First-principles data

Q: What does PBEsol give for tetragonal TiNbMoAl (space group No. 99)?
A: The elastic Debye temperature is 438.8 K.